{"formula": "monoclinic Ti2CoRhSb2", "sg": "Pm, no. 6", "xc": "r²SCAN shifted to the HSE06 gap", "calculated onset above band gap [eV]": 0.69, "onset of direct absorption at 10 per μm [eV]": 2.05, "direct absorption at 589 nm [per μm]": 15, "efficiency of an ideal solar cell 0.5 μm thick by direct absorption [%]": 16.2}
{"formula": "tetragonal CrCmO4", "sg": "I4122, no. 98", "xc": "r²SCAN+U shifted to the HSE06 gap", "calculated onset above band gap [eV]": 0.33, "onset of direct absorption at 10 per μm [eV]": 2.29, "direct absorption at 589 nm [per μm]": 0.00, "efficiency of an ideal solar cell 0.5 μm thick by direct absorption [%]": 9.9}
{"formula": "triclinic C40H24CuN6O6", "sg": "P-1, no. 2", "xc": "r²SCAN+rVV10 shifted to the HSE06 gap", "calculated onset above band gap [eV]": 0.08, "onset of direct absorption at 10 per μm [eV]": 3.81, "direct absorption at 589 nm [per μm]": 0.00}
{"formula": "K2NiAs2", "sg": "Cmcm", "xc": "r²SCAN+rVV10 shifted to the HSE06 gap", "calculated onset above band gap [eV]": 0.53, "onset of direct absorption at 10 per μm [eV]": 2.12, "direct absorption at 589 nm [per μm]": 7.1, "efficiency of an ideal solar cell 0.5 μm thick by direct absorption [%]": 18.4}